At the DFT-r2SCAN level, CaCl4 (P-1) shows a unit cell volume (10 atoms) of 265.7 Å³. According to r2SCAN+rVV10, Cr3TeCl7 (P3m1) has a unit cell volume (11 atoms) of 258.9 Å³. At the r2SCAN+U level, NaMnPd2O6 (C2) shows a unit cell volume of 263.4 Å³, a number of formula units Z of 2 and a volume per atom of 13.17 Å³. According to r2SCAN+rVV10, B2O2S (P1) has a unit cell volume (Z = 2) of 138.6 Å³. At the PW91 level, niobium arsenide (I41md) shows a unit cell volume (Z = 4) of 141.7 Å³. At the DFT-r2SCAN level, SrCaZr2N4 (Imma) shows a unit cell volume of 446.2 Å³ and a number of atoms in the cell of 32. At the DFT-PBEsol level, Sr2NF (R-3m) shows a unit cell volume (hexagonal axes, 12 atoms) of 221.3 Å³. At the vdW-DF-cx level, CuIr (P-6m2) shows a unit cell volume (2 atoms) of 26.35 Å³. According to PW91, AlNbC2 (R-3m) has a unit cell volume (hexagonal axes, 12 atoms) of 127.8 Å³ and a volume per atom of 10.65 Å³. At the r2SCAN+rVV10 level, Fr4SnTe4 (P-43m) shows a unit cell volume of 459.1 Å³ and a number of atoms in the cell of 9. At the DFT-r2SCAN level, V2RhIr9 (P4/mmm) shows a unit cell volume of 166.9 Å³ and a number of atoms in the cell of 12. According to r2SCAN+rVV10, PbCu2Br6 (P21) has a unit cell volume (Z = 2) of 509.8 Å³ and a volume per atom of 28.32 Å³. According to r2SCAN+rVV10, HgCd2Se3 (Cc) has a unit cell volume of 686.2 Å³ and a number of atoms in the cell of 24. At the DFT-PBE level, CdZn2Al2O6 (R3m) shows a unit cell volume (hexagonal axes, 33 atoms) of 377.9 Å³ and a volume per atom of 11.45 Å³. At the EAM (force field) level, FeCoTi2 (Fm-3m) shows a unit cell volume (16 atoms) of 225.9 Å³. At the mBEEF level, Ta3Cr5 (P4/mmm) shows a unit cell volume of 107.4 Å³, a number of atoms in the cell of 8 and a volume per atom of 13.42 Å³. At the DFT-r2SCAN level, Mg4Te3S (Cm) shows a unit cell volume of 489.1 Å³ and a number of formula units Z of 2. According to RPBE, Pt (Fm-3m) has a unit cell volume of 63.53 Å³ and a number of atoms in the cell of 4. At the DFT-r2SCAN level, ZnCdTe2 (P-4m2) shows a unit cell volume of 127.1 Å³ and a number of formula units Z of 1. At the DFT-r2SCAN level, Pr4Co2Sn5 (C2/m) shows a unit cell volume of 566.3 Å³ and a number of formula units Z of 2. At the PET-MAD-S 1.6 (machine-learned potential) level, CaHgBr3 (R3c) shows a unit cell volume (hexagonal axes) of 992.4 Å³ and a number of formula units Z of 6. At the DFT-PBEsol level, Ta2N (I41/amd) shows a unit cell volume of 155.5 Å³, a number of formula units Z of 4 and a volume per atom of 12.95 Å³. At the DFT-r2SCAN level, CsAlC2O6 (R-3) shows a unit cell volume (hexagonal axes, 30 atoms) of 393.7 Å³ and a volume per atom of 13.12 Å³. At the r2SCAN+rVV10 level, monoclinic MnSb2S4 shows a unit cell volume of 706.7 Å³, a number of formula units Z of 4 and a volume per atom of 25.24 Å³.